Simulation summary

* ScGa₂AlN₄ in Amm2, +1.5% uniaxial strain along [100]: evGW0@r2SCAN calculated bandgap energy 3.8 eV
* Ca₅N₂S₂ in C2/m: HSE06 calculated bandgap energy 2.4 eV